{"formula": "ilmenite-type GeO3Zn", "sg": "R-3", "xc": "r2SCAN meta-GGA", "calculated least direct gap [eV]": 3.29}
{"formula": "BeZnGe2As4", "sg": "I-42m", "xc": "HSE06 with spin–orbit coupling", "electron mass in the lightest direction [m_e]": 0.13, "electron mass in the heaviest direction [m_e]": 0.15, "electron density of states mass [m_e]": 0.22, "effective density of conduction states at 300 K [per cm³]": 2.6e+18, "hole mass [m_e]": 0.32, "hole mass in the lightest direction [m_e]": 0.28}
{"formula": "Cs2SnI6", "sg": "Fm-3m", "xc": "r2SCAN meta-GGA", "density [g/cm³]": 4.59, "energy above competing phases [meV/atom]": -29, "cohesive energy [eV/atom]": 2.42}
{"formula": "Ag2CdS4Sn", "sg": "I-42m", "xc": "r2SCAN+rVV10 shifted to the HSE06 gap", "calculated onset above band gap [eV]": 0.02, "onset of direct absorption at 10 per μm [eV]": 2.59, "direct absorption at 589 nm [per μm]": 6.7, "efficiency of an ideal solar cell 0.5 μm thick by direct absorption [%]": 31.9}